GW (G0W0 from r2SCAN) predicts that GeSb4S7 [P-3m1] has a theoretical band gap of 0.84 eV. HSE06 predicts that Cs2Li2SrF7 [C2/m] has a theoretical band gap of 0.00 eV. HSE06 predicts that AmCl3 [P63/m] (remark: doubtful) has a theoretical band gap of 2.31 eV. rVV10 predicts that ZnGaN2 [P-4m2] has a theoretical band gap of 0.00 eV. HSE06 predicts that SrLaAuSTe2 [Cmcm] has a theoretical band gap of 1.46 eV. HSE06 predicts that BeCu2Cl4 [I-42m] (at 16 GPa) has a theoretical band gap of 4.60 eV. HSE06 gives RbAuPaTe3 [Cmcm] a theoretical band gap of 1.67 eV. HSE06 gives Gd3NpO4Br4 [Amm2] a theoretical band gap of 3.18 eV. HSE06 predicts that TaSn3Se8 [P3m1] has a theoretical band gap of 0.00 eV. optB88-vdW gives Cd3S2Te [Cm] (Cm atomic arrangement) a theoretical band gap of 0.40 eV. SCAN predicts that BaSrRhGe [R3m] (-3% biaxial strain in the (0001) plane) has a theoretical band gap of 0.00 eV. an optimally tuned hybrid with spin-orbit coupling predicts that BiScSe3 [Pnma] has a theoretical band gap of 1.48 eV.